Y3BiO7 in Cmcm
functional: r2SCAN meta-GGA
magnetic moment: 0.00 μB per formula unit

Na2PtBr4 in P4/mmm
functional: rev-vdW-DF2
magnetic moment: 0.00 μB per formula unit

Pr₂CBr in P6₃/mmc, No. 194
functional: r2SCAN meta-GGA
remark: 4f moments left out
magnetic moment: 0.18 μB per formula unit

Cr₄OsGaC₂ in P6̄m2, No. 187
functional: r2SCAN meta-GGA
magnetic moment: 0.00 μB per formula unit